Computed values

[DFT-r2SCAN] orthorhombic GaNbGe (Cmcm): bulk modulus K = 145 GPa
[r2SCAN+rVV10 and r2SCAN] monoclinic Ba₃S₄I₂ (C2/c): frequency of the strongest IR mode = 172 cm-1, band strength A of the most intense IR absorption = 268 km/mol, ΣI_IR = 1206 km/mol, largest ω_LO among the polar modes = 215 cm-1